r²SCAN+U run on rubidium potassium molybdenum fluoride (Rb2KMoF6) [Fm-3m, No. 225] finished: on-site magnetic moment m_Mo = 1.73 Bohr magnetons, on-site magnetic moment m_F = 0.03 Bohr magnetons
r²SCAN+U+rVV10 run on magnesium manganese chloride (Mg5MnCl12) [C2/m, No. 12] finished: on-site magnetic moment m_Mn = 4.49 Bohr magnetons